Calculated properties

Within r2SCAN+rVV10, SrSe₃ [Pc] is found to have an energy above hull of 45 meV/atom, a cohesive energy of 3.66 eV/atom and a density of 4.77 g/cm³.
Ca2RhCuGa [Imm2] was studied in r2SCAN, where its mean Bader charge (Ca) equals 1.32 e, its mean Bader charge (Rh) equals -1.48 e, its mean Bader charge (Cu) equals -0.76 e and its mean Bader charge (Ga) equals -0.41 e.
Within r2SCAN+rVV10 with HSE06 band edges, a H interstitial (Hᵢ) in ordered AgAlTe₁.₅S₀.₅ [C2] is found to have a transition level above valence band (+1/-1) of 0.85 eV and a transition level below conduction band (+1/-1) of 1.31 eV.
Within r2SCAN+SOC, ordered Ga₀.₅Al₀.₅Sb [P4̄m2] (remark: The undoped crystal's own electrons and holes change the coefficient by 10 μV/K or more up to 10¹⁸ per cm³ at 600 K and up to 10¹⁹ at 900 K, and the second set's often at heavier doping and lower temperature too. Those values hang on the gap, and on giving electrons and holes the same relaxation time. r2SCAN usually makes a gap too narrow. HSE06 gives these bands a gap of 0.86 eV) is found to have a undoped Seebeck coefficient (300 K) of -414 μV/K, a undoped Seebeck coefficient (600 K) of -221 μV/K and a undoped Seebeck coefficient (900 K) of -159 μV/K.
Within r2SCAN, NbWCo₂ [P3̄] is found to have an energy of formation of -0.01 eV per atom.
ordered Hg₀.₈Zn₀.₂Te (101̄1) [R3m] (terminated by Hg over Te, Hg, Te and Zn) was studied in r2SCAN+rVV10, where its work function equals 3.94 eV.
Within r2SCAN, Sn₂Si₅C [Pm] is found to have an energy of formation of 0.33 eV per atom.
Within r2SCAN, Ca₂Au₄Ga₃Sn [P4̄m2] is found to have a mean Bader charge (Ca) of 1.47 e, a mean Bader charge (Au) of -1.08 e, a mean Bader charge (Ga) of 0.35 e and a mean Bader charge (Sn) of 0.35 e.
Y₅NS₅ [C2/m] was studied in r2SCAN, where its wavelength (dip in reflectance) equals 570 nm and its reflectance (dip in reflectance) equals 6 %.
Zn2GeS4 [I-42m] (at 300 K) was studied in r2SCAN, where its lattice thermal conductivity equals 12 W/(m K), its isotopically pure lattice thermal conductivity equals 13 W/(m K), its lattice thermal conductivity in 100 nm grains equals 5.2 W/(m K), its lattice thermal diffusivity equals 7.2 mm²/s, its isochoric heat capacity equals 1.74 MJ/(m³ K) and its heat capacity weighted anharmonic linewidth percent of frequency equals 1.4.
SrLaCrO₄ [I4mm] was studied in r2SCAN+U, where its electrons per atom (filled shells, O 2p) equals 5.0 and its band centre from the valence band top (filled shells, O 2p) equals -2.99 eV.
Within r2SCAN+rVV10, ZrB₁₂(111) (Fm3̄m) on an Al₄C₃(0001) (R3̄m) substrate is found to have a shortest distance across of 1.75 Å and an interface dipole of 1.85 eV.